First-principles data

compound, symmetry, case, functional, result
BaCa3O4, Pm-3m, -, DD-r²SCANH, calculated direct band gap 4.902 eV
SrMgGa, C2/m, -, r²SCAN, "ħω_p (intraband, unscreened) 3.62 eV; lowest of the three principal unscreened plasma energies 2.62 eV; lowest plasmon energy ħω_pl 10.79 eV; −Re(ε)/Im(ε) at a wavelength of 633 nm 0.33; solar absorptivity of the opaque material 42 %; fraction of daylight transmitted by a 10-nm-thick film 29 %"
Tl3In3SiS8, Cc, -, r²SCAN+rVV10, K0 23 GPa
RbPbPaO5, C2/c, -, r²SCAN, electron DOS effective mass 0.95 m₀; Nc at room temperature 2.3e+19 cm⁻³; energy separation between the two lowest conduction bands 0.78 eV; hole mass 1.6 m₀; hole density-of-states effective mass 2.9 m₀; 300 K effective density of valence-band states NV 1.2e+20 cm⁻³
SrCaAuAl, Amm2, -, r²SCAN, spectral width of the indefinite-permittivity range 0.00 eV; ⟨ε2^inter⟩ (800–2500 nm) 25
CsNpPuCl6, P-31c, -, r²SCAN+U, magnetic moment 1.11 μB/atom
Cs2PdH6, Fm-3m, -, HSE06+BSE, energy of the first bright exciton 3.727 eV; index of refraction n at a wavelength of 589 nm accounting for electron-hole attraction 1.953
HoCuS2, Pnma, at 300 K, r²SCAN, "lattice thermal conductivity 2.1 W/mK; isotopically pure κph 2.1 W/mK; polycrystalline lattice thermal conductivity (100 nm grain size) 1.5 W/mK; phononic thermal diffusivity 1.1 mm²/s; volumetric heat capacity at constant volume 1.89 MJ/(m³ K); anharmonic linewidth/frequency (heat-capacity-weighted, %) 4.7"
Sn3Si5C6Ge2, P3m1, "(0001) biaxial strain, ε = +1.6%", r²SCAN+rVV10, "near-Fermi-level density of states (DOS, window half-width ≈ 0.4 eV) 0.101 states/eV per atom; strain energy 7.009 meV atom⁻¹; average in-plane stress (σxx + σyy)/2 (tensile > 0) 4.740 GPa"
SrRhF6, Fm-3m, -, r²SCAN, highest spin moment in any atom-centred sphere 0.59 μB
AgIn5S8, F-43m, holes, HSE06+SOC, thermoelectric power at 600 K and a carrier density of 1e+18 cm⁻³ 791 uV/K; thermoelectric power at 600 K and a carrier density of 1e+19 cm⁻³ 595 uV/K; thermoelectric power at 600 K and a carrier density of 1e+20 cm⁻³ 396 uV/K; thermoelectric power at 600 K and a carrier density of 1e+21 cm⁻³ 195 uV/K
double perovskite Sr2AlTaO6, Fm-3m, "cadmium on the tantalum site (Cd_{Ta}), 1 out of 4", r²SCANh, calculated maximum bandgap in the neighbourhood of the Fermi energy 4.035 eV; calculated gap between the highest occupied and lowest unoccupied levels 0.000 eV; total magnetic moment per cell 3 μB; maximum local spin moment 0.329 μB
KCr(SO4)2, P-3, at 300 K, r²SCAN+U, median group speed of heat-carrying modes in the direction of poorest heat conduction 1.3 km/s
Cd2Zn4S3Se3, P3m1, "neutral Zn-on-Se antisite (site 1 of 3), 48-atom cell", r²SCAN, mean radial shift ⟨Δr⟩ of the defect's first neighbours (negative if inward) 0.049 angstrom; largest displacement of a host atom 0.142 angstrom
IrSbP, P21/c, -, r²SCAN shifted to the HSE06 gap, "refractive index (589 nm, 19° from c) 4.67; n (λ = 589 nm, E at 41° to a) 5.22; index of refraction for b-polarized light (589 nm) 5.40"
CsCaYBr6, P-31c, -, r²SCAN+rVV10, distance to the convex hull 29 meV atom⁻¹; E_coh per atom 3.98 eV per atom; theoretical density 3.39 g/cm³